First-principles data

Ti6VSb2 in P-62m, neutral Ti vacancy (13-fold site), 27-atom cell | hybrid DFT (HSE06) | density of states within about 0.4 eV of the Fermi energy 0.669 states/eV per atom